r²SCAN predicts that Ba₂YScO₅ [Cmc2₁] has a first-neighbor distance r(Sc–O) of 1.96 Å, a first-neighbor distance r(Y–O) of 2.27 Å and a first-neighbor distance r(Ba–O) of 2.57 Å.